Simulation summary

compound  space group  functional  result
TaNbAs2  Imm2  r²SCAN  unit cell volume (8 atoms) 139.9 Å³; volume per atom 17.48 Å³
SrGeCrNbO6  F-43m  GGA-PBE  unit cell volume 489.1 Å³; number of atoms in the cell 40